Calculated properties

Na2AgCeBr8 (P-1) by r2SCAN+rVV10 => ΔE_hull 36 meV per atom, E_coh per atom 3.17 eV atom⁻¹, D_calc 4.20 g/cm^3
LiAgF2 (C2/m) by r2SCAN => ΔE_hull 22 meV per atom, E_coh per atom 3.69 eV atom⁻¹, D_calc 5.61 g/cm^3
Na2LiNpBr6 (R3) by r2SCAN+rVV10 => ΔE_hull 49 meV per atom, E_coh per atom 3.57 eV atom⁻¹, D_calc 4.34 g/cm^3, E_form (SOC) -1.774 eV atom⁻¹
zircon-type LuVO4 (I41/amd) by r2SCAN => ΔE_hull 0.0 meV per atom, E_coh per atom 6.64 eV atom⁻¹, D_calc 6.30 g/cm^3; vs experimental value: density 6.266 g/cm³ (zircon-type, single crystal, 296 K, X-ray density, single-crystal X-ray diffraction)
Mg2(AsO4)F (Cc) by r2SCAN => ΔE_hull 0.0 meV per atom, E_coh per atom 4.87 eV atom⁻¹, D_calc 3.68 g/cm^3
Ra2CmOsO6 (Fm-3m) by r2SCAN => ΔE_hull 0.0 meV per atom, E_coh per atom 5.79 eV atom⁻¹, D_calc 10.42 g/cm^3, total magnetic moment 4 μB per formula unit, E_form (SOC) -2.597 eV atom⁻¹
La2ScSbO7 (Imma) by r2SCAN => ΔE_hull 0.0 meV per atom, E_coh per atom 6.31 eV atom⁻¹, D_calc 6.06 g/cm^3, E_form (SOC) -3.185 eV atom⁻¹
Rb3La2PuO6 (C2/m) by r2SCAN+U => ΔE_hull 0.0 meV per atom, D_calc 6.25 g/cm^3
SmCdB5O10 (P21/c) by r2SCAN (remark: 4f levels left out) => ΔE_hull 0.0 meV per atom, D_calc 4.89 g/cm^3
CsGdZnS3 (Cmcm) by r2SCAN+rVV10 => ΔE_hull 0.0 meV per atom, E_coh per atom 4.43 eV atom⁻¹, D_calc 4.61 g/cm^3
YAs3O9 (Cc) by r2SCAN => ΔE_hull 46 meV per atom, E_coh per atom 4.76 eV atom⁻¹, D_calc 3.60 g/cm^3
CuGaI3Br (P1) by r2SCAN+rVV10 => ΔE_hull 4 meV per atom, E_coh per atom 2.69 eV atom⁻¹, D_calc 4.88 g/cm^3, E_form (SOC) -0.512 eV atom⁻¹
Mg3Nb2O8 (C2/m) by r2SCAN => ΔE_hull 47 meV per atom, E_coh per atom 6.08 eV atom⁻¹, D_calc 4.19 g/cm^3
Tl2InPaS5 (Cmc21) by r2SCAN+rVV10 => ΔE_hull 41 meV per atom, E_coh per atom 4.34 eV atom⁻¹, D_calc 6.32 g/cm^3, E_form (SOC) -1.021 eV atom⁻¹
NaScS2 (R-3m) by r2SCAN => ΔE_hull 0.0 meV per atom, E_coh per atom 4.77 eV atom⁻¹, D_calc 2.73 g/cm^3
LiNd4AuO8 (Cmmm) by r2SCAN (remark: 4f levels left out) => ΔE_hull 0.0 meV per atom, D_calc 7.69 g/cm^3, E_form (SOC) -2.913 eV atom⁻¹
LiSrTeBr (R-3m) by r2SCAN+rVV10 => ΔE_hull 50 meV per atom, E_coh per atom 3.73 eV atom⁻¹, D_calc 4.04 g/cm^3, E_form (SOC) -1.832 eV atom⁻¹
CsRb2CrCl6 (P21/c) by r2SCAN+U+rVV10 => ΔE_hull 45 meV per atom, D_calc 3.02 g/cm^3
nickel phosphorus triselenide (NiPSe3) (R-3) by r2SCAN+rVV10 => ΔE_hull 0.0 meV per atom, E_coh per atom 3.59 eV atom⁻¹, D_calc 5.07 g/cm^3
C7H17EuO11 (P-1) by r2SCAN+rVV10 => ΔE_hull 60 meV per atom, E_coh per atom 4.54 eV atom⁻¹, D_calc 2.31 g/cm^3
AgNb13O33 (C2) by r2SCAN => ΔE_hull 0.0 meV per atom, E_coh per atom 6.64 eV atom⁻¹, D_calc 4.62 g/cm^3
Pb6PoS5 (C2/m) by r2SCAN+rVV10 => ΔE_hull 39 meV per atom, E_coh per atom 3.61 eV atom⁻¹, D_calc 8.01 g/cm^3, E_form (SOC) -0.456 eV atom⁻¹
Rb2Li2NpSe4 (C2/m) by r2SCAN+rVV10 => ΔE_hull 0.0 meV per atom, E_coh per atom 3.86 eV atom⁻¹, D_calc 5.02 g/cm^3, E_form (SOC) -1.568 eV atom⁻¹
Cs4SnCl6 (R-3c) by r2SCAN+rVV10 => ΔE_hull 10 meV per atom, E_coh per atom 3.36 eV atom⁻¹, D_calc 3.56 g/cm^3, E_form (SOC) -2.047 eV atom⁻¹